According to DFT-PBEsol, Al2S3 (dialuminum trisulfide) (space group No. 148) has a softest optical mode frequency at q = 0 (negative if unstable) of 161.9 cm⁻¹, an average lattice thermal conductivity at 300 K of 7.247 W/mK, a basal-plane (⊥ c) lattice thermal conductivity at T = 300 K of 7.978 W/mK, a lattice contribution to the c-axis thermal conductivity at 300 K of 5.784 W/mK and a mean κ_lat of the monoisotopic crystal at T = 300 K of 7.267 W/mK.
At the PET-MAD-S 1.6 (machine-learned potential) level, SnGe3Si6 (space group No. 44) ((100) biaxial strain, ε_∥ = +3%, ε_⊥ = 0) shows a softest optical mode frequency at q = 0 (negative if unstable) of 62.85 cm⁻¹.
According to DFT-PBEsol, CsInS2 (space group I-4m2) has a softest optical mode frequency at q = 0 (negative if unstable) of 58.93 cm⁻¹.
According to DFT-r2SCAN, Ba2HgIn (space group No. 225) has a softest optical mode frequency at q = 0 (negative if unstable) of 41.27 cm⁻¹.
At the DFT-r2SCAN level, Cd2Ge2AsP3 (space group No. 5) (uniaxial strain ∥ [100]: +2%) shows a softest optical mode frequency at q = 0 (negative if unstable) of 59.90 cm⁻¹.
At the DFT-r2SCAN level, Zr2AlC (space group No. 194) (in the unit cell of Nb2AlC) shows a softest optical mode frequency at q = 0 (negative if unstable) of 83.69 cm⁻¹.
At the DFT-r2SCAN level, ZnS (zinc monosulfide) (space group No. 160) ((0001) biaxial strain, ε_∥ = +4.5%, ε_⊥ = 0) shows a softest optical mode frequency at q = 0 (negative if unstable) of 59.25 cm⁻¹.
At the DFT-HSE06 level, Sc6YGaO12 (space group No. 148) shows a softest optical mode frequency at q = 0 (negative if unstable) of 126.1 cm⁻¹.